Calculated properties

Fr3NaCl4 in Amm2 by r²SCAN+rVV10 -> hole effective mass along the b axis 4.2 m0, c-axis hole mass m_h,c 4.2 m0, hole eff. mass (a direction) 26 m0
SrCaAuCu in Amm2 by PET-OMAD-S (machine-learned potential) (remark: without LO-TO splitting) -> ω_max(Γ) 169 cm^-1
Ca6N3I2Cl in P-3m1 by r2SCAN meta-GGA -> V/N 21.5 Å³ per atom
monoclinic Li2YPaSe4 in P2/m by HSE06 hybrid DFT -> calculated band-gap energy 0.00 eV
interface of indium arsenide with Al0.3125Ga0.6875P0.0625Sb0.9375, coherently strained to (001)-oriented GaSb by HSE06 + SOC -> conduction band offset of Al0.3125Ga0.6875P0.0625Sb0.9375 with respect to InAs 1.128 eV, valence band offset of InAs with respect to Al0.3125Ga0.6875P0.0625Sb0.9375 -0.422 eV, calculated bandgap of InAs 0.263 eV, calculated bandgap of Al0.3125Ga0.6875P0.0625Sb0.9375 0.968 eV
TaNbWCu in P4mm by DFT (PBEsol) -> formation energy 0.05 eV/atom
monoclinic LaYCr2C3 in Cm by r2SCAN meta-GGA -> plasma energy ħω_p 1.75 eV, rms Fermi velocity ⟨v_F²⟩^(1/2) 1.87 ×10⁵ m/s, ρλ 32.6 ×10⁻¹⁶ Ω m², plasma frequency along the direction where it is lowest 1.26 eV, highest plasma frequency ω_p in any direction 2.34 eV, product of bulk resistivity and mean free path (ρ_0λ) along the optimal axis 18.6 ×10⁻¹⁶ Ω m²
orthorhombic TlHCO2 in Pnna, S_{O} by r²SCAN with HSE06 band edges (remark: further charges may be stable) -> number of unpaired electrons in the +1 charge state 1, number of unpaired electrons in the 0 charge state 0.00